{"compound": "Au₂BiHo₅", "space_group": "#140", "method": "r2SCAN", "real part ε_1 of the complex permittivity for 633 nm light": -2.5, "imaginary part of the dielectric function at 633 nm": 13}
{"compound": "AgGaZn₄", "space_group": "#12", "method": "r2SCAN", "real part ε_1 of the complex permittivity for 633 nm light": -29, "imaginary part of the dielectric function at 633 nm": 28}
{"compound": "Al₅CoPdSr", "space_group": "#44", "method": "r2SCAN", "real part ε_1 of the complex permittivity for 633 nm light": 0.03, "imaginary part of the dielectric function at 633 nm": 16}
{"compound": "CaIn₂Mg", "space_group": "#123", "method": "r2SCAN", "real part ε_1 of the complex permittivity for 633 nm light": -20, "imaginary part of the dielectric function at 633 nm": 15}
{"compound": "Ag₂AsBiSr₂", "space_group": "#187", "method": "r2SCAN+rVV10", "real part ε_1 of the complex permittivity for 633 nm light": 19, "imaginary part of the dielectric function at 633 nm": 7.4}
{"compound": "Ag₂TiZn₄", "space_group": "#65", "method": "r2SCAN", "real part ε_1 of the complex permittivity for 633 nm light": -7.6, "imaginary part of the dielectric function at 633 nm": 35}
{"compound": "AuCa₂Ga₄Pd₃", "space_group": "#115", "method": "r2SCAN", "real part ε_1 of the complex permittivity for 633 nm light": -15, "imaginary part of the dielectric function at 633 nm": 11}
{"compound": "AgAu₂La", "space_group": "#59", "method": "r2SCAN", "real part ε_1 of the complex permittivity for 633 nm light": -5.9, "imaginary part of the dielectric function at 633 nm": 17}
{"compound": "Sc₃Zr₅", "space_group": "#65", "method": "r2SCAN", "real part ε_1 of the complex permittivity for 633 nm light": -5.5, "imaginary part of the dielectric function at 633 nm": 16}
{"compound": "Ga₄Mg₂Zn₃", "space_group": "#69", "method": "r2SCAN", "real part ε_1 of the complex permittivity for 633 nm light": -42, "imaginary part of the dielectric function at 633 nm": 26}
{"compound": "AgSc₅Zn₄", "space_group": "#123", "method": "r2SCAN", "real part ε_1 of the complex permittivity for 633 nm light": 0.12, "imaginary part of the dielectric function at 633 nm": 15}
{"compound": "I₆KSn₂", "space_group": "#12", "method": "r2SCAN+rVV10", "real part ε_1 of the complex permittivity for 633 nm light": 3.3, "imaginary part of the dielectric function at 633 nm": 0.97}
{"compound": "RhV₅W₄", "space_group": "#123", "method": "r2SCAN", "real part ε_1 of the complex permittivity for 633 nm light": -7.1, "imaginary part of the dielectric function at 633 nm": 23}
{"compound": "Fe₃Ni", "space_group": "#123", "method": "r2SCAN", "real part ε_1 of the complex permittivity for 633 nm light": -1.9, "imaginary part of the dielectric function at 633 nm": 23}
{"compound": "Ag₂In₃La₂", "space_group": "#63", "method": "r2SCAN", "real part ε_1 of the complex permittivity for 633 nm light": -2.2, "imaginary part of the dielectric function at 633 nm": 20}
{"compound": "C₂InSTa₄", "space_group": "#187", "method": "r2SCAN", "real part ε_1 of the complex permittivity for 633 nm light": -5.1, "imaginary part of the dielectric function at 633 nm": 16}
{"compound": "Cu₂Ni₄Si₇", "space_group": "#12", "method": "r2SCAN", "real part ε_1 of the complex permittivity for 633 nm light": 5.2, "imaginary part of the dielectric function at 633 nm": 16}
{"compound": "ordered Zr₀.₅Ti₁.₅Cu", "space_group": "#99", "method": "r2SCAN", "real part ε_1 of the complex permittivity for 633 nm light": -0.24, "imaginary part of the dielectric function at 633 nm": 30}
{"compound": "CuMg₄Sc₅", "space_group": "#123", "method": "r2SCAN", "real part ε_1 of the complex permittivity for 633 nm light": -3.8, "imaginary part of the dielectric function at 633 nm": 14}
{"compound": "Li₂Sn₅", "space_group": "#127", "method": "r2SCAN", "real part ε_1 of the complex permittivity for 633 nm light": -34, "imaginary part of the dielectric function at 633 nm": 17}
{"compound": "ordered YGe₀.₅Si₀.₅", "space_group": "#38", "method": "r2SCAN", "real part ε_1 of the complex permittivity for 633 nm light": 6.5, "imaginary part of the dielectric function at 633 nm": 13}
{"compound": "Ga₁₆Rh₃Y₄", "space_group": "#123", "method": "r2SCAN", "real part ε_1 of the complex permittivity for 633 nm light": -0.07, "imaginary part of the dielectric function at 633 nm": 31}
{"compound": "Al₂Mg₇Zn₂", "space_group": "#12", "method": "r2SCAN", "real part ε_1 of the complex permittivity for 633 nm light": -34, "imaginary part of the dielectric function at 633 nm": 19}
{"compound": "Sc6GaSe3S2", "space_group": "C2/m", "method": "r2SCAN", "real part ε_1 of the complex permittivity for 633 nm light": -1.3, "imaginary part of the dielectric function at 633 nm": 9.0}